We ran r2SCAN on PtSr₃O₆ [R-3, #148] (temperature: 300 K) and found that its wavenumber below which modes carry 50% of the heat in a polycrystal with 100 nm grains is 56 cm^-1 and its wavenumber below which modes carry 90% of the heat in a polycrystal with 100 nm grains is 142 cm^-1. We ran r2SCAN on EuC10 [Im-3] and found that its N(E_F) is 0.049 per eV per atom. We ran r²SCAN shifted to the HSE06 gap on Na7BiO6 [C2/m] and found that its n_∞ is 1.78, its high-frequency relative permittivity is 3.16, its RI at 589 nm is 1.85, its long-wavelength birefringence is 0.019, its birefringence (λ = 589 nm) is 0.026 and its constringence is 12. We ran r²SCAN with HSE06 band edges on NbRh on AlGaN2(10-10) (remark: this method failed its lab check) and found that its Schottky barrier height for electrons is 1.70 eV and its Schottky barrier height for holes is 2.49 eV.